Computed values

[DFT (r2SCAN)] F1 O4 Sb3 [P21/c, #14]: gravimetric heat capacity at constant volume (298 K) = 0.361 J/(g K)
[r2SCAN+rVV10] Ti(0001)/tetragonal HfO2(001) (remark: this method failed a lab check: work of separation): work of separation per unit area = 3.23 J/m^2
[DFT (r2SCAN)] Sr3Sc2Ge3O12 garnet: mean net atomic charge of Sr from Bader analysis = 1.63 e, mean net atomic charge of Sc from Bader analysis = 2.15 e, mean net atomic charge of Ge from Bader analysis = 2.43 e, mean net atomic charge of O from Bader analysis = -1.37 e
[DFT (r2SCAN)] beta-thallium(I) perrhenate: 6s-projected electron count per Tl site in the occupied bands = 1.9, occupied Tl 6s band center relative to the valence band maximum = -1.97 eV, 6p-projected electron count per Tl site in the occupied bands = 0.4, occupied Tl 6p band center relative to the valence band maximum = -3.62 eV, 5d-projected electron count per Re site in the occupied bands = 3.9, occupied Re 5d band center relative to the valence band maximum = -4.81 eV
[DFT (r2SCAN)] ordered Zr2Ge0.5Si0.5 [I422, #97], under biaxial strain of -4.5% in the (100) plane: unit-cell edge length c = 5.113 Å, mass per unit volume = 6.957 g/cm3, average nearest-neighbour interatomic distance = 2.700 Å, shortest Si–neighbor distance in the first coordination shell = 2.556 Å, longest center-to-vertex distance in the Si coordination polyhedron = 2.831 Å, εzz (z normal to the (100) plane) = 2.994 %
[r2SCAN+rVV10 and r2SCAN] CdS [P63mc]: frequency of the most intense Raman mode = 243 cm⁻¹, area percentage of the strongest Raman peak = 42, scattering efficiency of the strongest Raman-active phonon = 65 ×10⁻⁹ per cm per sr, Raman efficiency (total) = 160 ×10⁻⁹ per cm per sr, average electronic permittivity εel = 5.44; vs expt.: CdS (wurtzite, P63mc): electronic permittivity = 5.2 (298 K)
[r2SCAN+U] Ac2 Mn2 O7 Ra1 [I4/mmm, #139]: V/N = 14.3 Å3/atom
[r2SCAN+D3(BJ)] C2HCl5 [Pnma, #62], +2.4% strain applied along the [001] axis: hole effective mass mh* harmonically averaged over directions = 3.936 m₀
[DFT (r2SCAN)] Co5 Ir3 Rh1 Ti3 [P2/m, #10]: ΔHf = -0.40 eV/atom
[r2SCAN+U] Cr1 K1 O4 Sr1 [Pnma, #62]: TC = 3.8 K, mean-field ordering temperature = 5.2 K, asymptotic Curie temperature = 5.2 K, total magnon bandwidth W_mag = 6.0 meV, spin-wave stiffness = 12 meV Å², exchange stiffness = 0.05 pJ/m
[DFT (r2SCAN)] S2 Sc1 Tl1 [P63/mmc, #194]: one-dimensional rms displacement of Tl atoms at 0 K = 0.047 Å, one-dimensional rms displacement of Sc atoms at 0 K = 0.047 Å, one-dimensional rms displacement of S atoms at 0 K = 0.052 Å
[r2SCAN+rVV10] KAlSnS4 [I-4]: S quadrupolar coupling constant CQ (absolute value) = 21.5 MHz, frequency of the uppermost S NQR line = 11.5 MHz
[DFT (r2SCAN)] Ba4AuN [Cmcm]: absorption cross section per unit volume of a small sphere in water from 400 to 700 nm = 27 μm²/μm³, absorption cross section per unit volume of a small sphere in water from 700 to 1350 nm = 17 μm²/μm³
[DFT (r2SCAN)] HfTiGe2O8 [I-4], at 8 GPa: volume change = -3.249 %
[MACE-MPA-0 (machine-learned potential)] CoNi4Ru2Al4 [P3m1]: V/N = 13.0 Å3/atom
[hybrid DFT (HSE06)] monoclinic Rb2KScF6: calculated band-gap energy = 8.90 eV